At the PBEsol level, BaNb₇O₉ [P4/mmm] shows a total magnetic moment of 0.00 μB per formula unit.
According to PBEsol, MnRuSn4 [I422] (remark: other calculations of this phase find no net moment) has a total magnetic moment of 2.81 μB per formula unit.
According to r2SCAN, Co₂Pt₄AuPd [P4mm] (remark: another spin order may be lower) has a total magnetic moment of 5.58 μB per formula unit.
According to r2SCAN, Ca2MnO3Br [P4/nmm] (remark: not the ground state) has a total magnetic moment of 4.00 μB per formula unit.